When Ag7Zn (space group Fm-3m) is calculated with r2SCAN, the Ag 4d partial density of states at the Fermi level per eV per Ag atom is 0.044 and the Zn 3d partial density of states at the Fermi level per eV per Zn atom is 0.004.

We ran r2SCAN on Au3Zn5 (space group Cmmm) and found that its Au 5d partial density of states at the Fermi level per eV per Au atom is 0.051 and its Zn 3d partial density of states at the Fermi level per eV per Zn atom is 0.006.

We ran r2SCAN on Zr5MoRu4 (space group P4/mmm) and found that its Zr 4d partial density of states at the Fermi level per eV per Zr atom is 0.30, its Mo 4d partial density of states at the Fermi level per eV per Mo atom is 1.46 and its Ru 4d partial density of states at the Fermi level per eV per Ru atom is 0.24.

We ran r2SCAN on MgRuIn4 (space group I4/mcm) and found that its Ru 4d partial density of states at the Fermi level per eV per Ru atom is 1.08, its In 5s partial density of states at the Fermi level per eV per In atom is 0.10 and its In 5p partial density of states at the Fermi level per eV per In atom is 0.46.

We ran r2SCAN on Ga4Sn (space group C2/m) and found that its Ga 4s partial density of states at the Fermi level per eV per Ga atom is 0.060, its Ga 4p partial density of states at the Fermi level per eV per Ga atom is 0.21, its Sn 5s partial density of states at the Fermi level per eV per Sn atom is 0.080 and its Sn 5p partial density of states at the Fermi level per eV per Sn atom is 0.35.

We ran r2SCAN+U+rVV10 on Ag2CoF5 (space group Pbam) and found that its Ag 4d partial density of states at the Fermi level per eV per Ag atom is 0.74, its Co 3d partial density of states at the Fermi level per eV per Co atom is 2.05 and its F 2p partial density of states at the Fermi level per eV per F atom is 0.21.

We ran r2SCAN on Sc2Mg2Ag2AuTl (space group P-4m2) and found that its Sc 3d partial density of states at the Fermi level per eV per Sc atom is 1.07, its Ag 4d partial density of states at the Fermi level per eV per Ag atom is 0.060, its Au 5d partial density of states at the Fermi level per eV per Au atom is 0.078, its Tl 6s partial density of states at the Fermi level per eV per Tl atom is 0.016 and its Tl 6p partial density of states at the Fermi level per eV per Tl atom is 0.38.

When MnRh2Ir8 (space group C2/m) is calculated with r2SCAN, the Mn 3d partial density of states at the Fermi level per eV per Mn atom is 0.60, the Rh 4d partial density of states at the Fermi level per eV per Rh atom is 1.03 and the Ir 5d partial density of states at the Fermi level per eV per Ir atom is 0.85.